{"formula": "amorphous aluminum silicon oxynitride (Al0.74Si0.26O0.765N0.577)", "xc": "r2SCAN+rVV10", "remark": "a learned potential made the glass", "mean Born effective charge of aluminum [e]": 2.72, "mean Born effective charge of nitrogen [e]": -2.28, "mean Born effective charge of oxygen [e]": -1.97, "mean Born effective charge of silicon [e]": 3.12}